Simulation summary

RuNiSi4 (P4/mmm)
functional: DFT (PBEsol)
unit cell volume: 83.23 Å³
number of atoms in the cell: 6

Rb2Pu2ZrTe6 (C2/m)
functional: r2SCAN+rVV10
unit cell volume (Z = 2): 865.9 Å³

ordered Sn0.375Si0.125Ge0.5 (P3m1)
functional: PET-MAD-S 1.6 (machine-learned potential)
unit cell volume (8 atoms): 217.5 Å³

TaSi2 (Cmcm)
functional: HSE06 hybrid DFT
unit cell volume (12 atoms): 178.6 Å³
volume per atom: 14.88 Å³

B5N4P (I-4)
functional: DFT-LDA
unit cell volume: 135.7 Å³
number of atoms in the cell: 20

ZrTi3N4 (Cmmm)
functional: GFN1-xTB (tight binding)
unit cell volume: 149.4 Å³
number of atoms in the cell: 16
volume per atom: 9.335 Å³

LiNiO6Br (P312)
functional: DFT (PBE)
unit cell volume (9 atoms): 96.60 Å³

ordered PbZr0.6Ti0.4O3 (R3m)
functional: MACE-MPA-0 (machine-learned potential)
unit cell volume (hexagonal axes): 1079 Å³
number of atoms in the cell: 75

delafossite InCuO2 (R-3m)
functional: r2SCAN meta-GGA
unit cell volume (hexagonal axes): 164.0 Å³
number of atoms in the cell: 12

μ-Nb6Co7 (R-3m)
functional: PET-OMat-S (machine-learned potential)
unit cell volume (hexagonal axes, Z = 3): 536.9 Å³

TlGeSbCl6 (P312)
functional: PET-OMat-S (machine-learned potential)
unit cell volume: 300.9 Å³
number of formula units Z: 1

MnTe (Fm-3m)
functional: PET-OMat-S (machine-learned potential)
remark: not the ground state
unit cell volume: 191.2 Å³
number of atoms in the cell: 8
volume per atom: 23.91 Å³

C16H12F3N3O3S (P-1)
functional: r2SCAN+rVV10
unit cell volume (Z = 2): 747.8 Å³
volume per atom: 9.840 Å³

rhombohedral GeSe
functional: rev-vdW-DF2
unit cell volume (hexagonal axes): 138.9 Å³
number of atoms in the cell: 6
volume per atom: 23.15 Å³

La2NBr2F (Ibam)
functional: HSE06 hybrid DFT
unit cell volume: 537.4 Å³
number of atoms in the cell: 24

HgMg3STe3 (P3m1)
functional: PBEsol+U
unit cell volume: 246.1 Å³
number of formula units Z: 1
volume per atom: 30.76 Å³

Cu7Sn3S10 (C2)
functional: DFT (PBE)
unit cell volume (Z = 2): 810.0 Å³

Sr2SbH (P4/nmm)
functional: PET-MAD-S 1.6 (machine-learned potential)
unit cell volume: 217.3 Å³
number of formula units Z: 2

Zr4C (Pm-3m)
functional: PET-OMat-S (machine-learned potential)
unit cell volume (5 atoms): 98.42 Å³
volume per atom: 19.68 Å³

ZrBeB (I41md)
functional: r2SCAN meta-GGA
unit cell volume: 140.9 Å³
number of atoms in the cell: 12

BaCuSF (P4/nmm)
functional: WC
unit cell volume (Z = 2): 146.2 Å³

Pt6SnPb (P4/mmm)
functional: r2SCAN meta-GGA
unit cell volume (Z = 1): 134.3 Å³

ordered CdSe0.5S0.5 (P3m1)
functional: r2SCAN meta-GGA
unit cell volume: 108.4 Å³
number of atoms in the cell: 4

YAl2Si2 (P-3m1)
functional: r2SCAN meta-GGA
unit cell volume: 100.1 Å³
number of formula units Z: 1

Ni3Hg2Ga (P4/mmm)
functional: DFT (PBE)
unit cell volume (Z = 1): 88.14 Å³

Ag2HgGeTe4 (I-42m)
functional: r2SCAN meta-GGA
unit cell volume: 516.7 Å³
number of atoms in the cell: 16

La3Y2LuSe3S3 (Cm)
functional: HSE12s
unit cell volume: 579.9 Å³
number of formula units Z: 2
volume per atom: 24.16 Å³

CsLaS2 (R-3m)
functional: PET-OMat-S (machine-learned potential)
unit cell volume (hexagonal axes, 12 atoms): 397.0 Å³

In3Al3As2Sb4 (P3m1)
functional: N12-SX
unit cell volume (Z = 1): 358.8 Å³
volume per atom: 29.90 Å³

LiF3 (R-3m)
functional: DFT (PBEsol)
remark: doubtful: two programs disagree under PBEsol
unit cell volume (hexagonal axes, 12 atoms): 127.0 Å³

purple plague (Al2Au)
functional: r2SCAN meta-GGA
unit cell volume: 218.3 Å³
number of formula units Z: 4

trirutile ZnTa2O6
functional: PBE0
unit cell volume: 206.6 Å³
number of formula units Z: 2